When SnGe7 (P-43m, #215) is calculated with HSE, the cell volume is 195.0 Å³ and the number of formula units Z is 1.
We ran rev-vdW-DF2 on ordered Hf0.5Zr0.5SSe (C2/m, #12) and found that its cell volume (12 atoms) is 284.7 Å³ and its volume per atom is 23.73 Å³.
When Pd5Ag (Cmmm) is calculated with GGA-PBEsol, the cell volume (12 atoms) is 178.3 Å³.
We ran MACE-MPA-0 (machine-learned potential) on Mn2Al (Fmmm, #69) and found that its cell volume is 140.2 Å³, its number of formula units Z is 4 and its volume per atom is 11.68 Å³.
When FePd2Ni5 (C2/m, #12) is calculated with r²SCAN, the cell volume is 193.2 Å³ and the number of atoms in the cell is 16.
We ran r²SCAN on Ca4Cu3ThO12 (Im-3, #204) and found that its cell volume (40 atoms) is 521.2 Å³ and its volume per atom is 13.03 Å³.
When BaMg2N2 (P-3m1, #164) is calculated with LAK, the cell volume (Z = 1) is 79.60 Å³ and the volume per atom is 15.92 Å³.
When Sr2TaSnO6 (P4/mmm, #123) is calculated with r²SCAN, the cell volume is 143.1 Å³ and the number of formula units Z is 1.
When CaPb2TeO6 (R-3, #148) is calculated with r2SCAN+rVV10, the cell volume (hexagonal axes) is 424.8 Å³ and the number of atoms in the cell is 30.
When CrRu2Ga (Fm-3m, #225) is calculated with SCAN, the cell volume (16 atoms) is 208.3 Å³ and the volume per atom is 13.02 Å³.
We ran rVV10 on Pb2ZrHfO6 (P4mm, #99) and found that its cell volume is 148.0 Å³ and its number of formula units Z is 1.
We ran LDA on Ca4SSe3 (P4/mmm) and found that its cell volume is 189.5 Å³ and its number of formula units Z is 1.
When Zn2Pb (Fm-3m, #225) is calculated with LDA, the cell volume (Z = 4) is 262.4 Å³.
When α-TeO2 (P41212) is calculated with r²SCAN, the cell volume (12 atoms) is 180.8 Å³.
When KAsH2 (C2, #5) is calculated with r²SCAN, the cell volume is 169.8 Å³ and the number of atoms in the cell is 8.
We ran GGA-PBEsol on HfZrRuSi2 (C2/m) and found that its cell volume is 329.5 Å³, its number of formula units Z is 4 and its volume per atom is 16.48 Å³.